DFT results

The (301) surface of tetragonal Cu8Ge (I4/mmm, no. 139) was studied in RPBE, where its H adsorption energy (RPBE) equals -0.17 eV, its RPBE E_ad(OH) equals 0.31 eV and its E_ads(H) − E_ads(OH) (RPBE) equals -0.48 eV.